{"compound": "CsCl-type LaZn", "space_group": "Pm-3m", "method": "WC", "unit-cell volume [Å³]": 50.28, "number of atoms in the cell": 2}
{"compound": "TiTa2Mo", "space_group": "P4/mmm", "method": "PET-MAD-S 1.6 (machine-learned potential)", "unit-cell volume [Å³]": 69.36, "number of formula units Z": 1}
{"compound": "orthorhombic W2NiCuAl4 intermetallic", "space_group": "Pmmm", "method": "DFT-PBEsol", "cell volume V [Å³]": 109.6, "number of formula units Z": 1}
{"compound": "orthorhombic Sc7Pt2Te2 (scandium platinum telluride)", "space_group": "Imm2", "method": "r2SCAN+rVV10", "unit-cell volume (Z = 2) [Å³]": 488.6}
{"compound": "CsBaBi2Nb3O12", "space_group": "R32", "method": "DFT-r2SCAN", "unit cell volume (hexagonal axes) [Å³]": 1043, "number of formula units Z": 3, "volume per atom [Å³]": 18.30}
{"compound": "monoclinic Ge1 Hg2 Se4", "space_group": "C2", "method": "SevenNet-0 (machine-learned potential)", "unit cell volume (Z = 2) [Å³]": 401.3}
{"compound": "1T-tantalum disulfide", "space_group": "P-3m1", "method": "vdW-DF-cx", "unit cell volume (Z = 1) [Å³]": 56.22}
{"compound": "orthorhombic YFe6Ga6 intermetallic", "space_group": "Immm", "method": "DFT-r2SCAN", "unit-cell volume (26 atoms) [Å³]": 369.7, "volume per atom [Å³]": 14.22}
{"compound": "B2 RhAl", "space_group": "Pm-3m", "method": "PET-OMAD-S (machine-learned potential)", "unit cell volume (Z = 1) [Å³]": 26.19}
{"compound": "tetragonal TaAl intermetallic", "space_group": "P4/mmm", "method": "DFT-r2SCAN", "unit cell volume [Å³]": 33.16, "number of formula units Z": 1, "volume per atom [Å³]": 16.58}
{"compound": "ZrCoBi", "space_group": "F-43m", "method": "DFT-r2SCAN", "unit-cell volume (Z = 4) [Å³]": 236.3}
{"compound": "tetragonal SrPd4Si2 (strontium palladium silicide)", "space_group": "P42/mnm", "method": "DFT-r2SCAN", "volume of the conventional unit cell [Å³]": 237.6, "number of formula units Z": 2}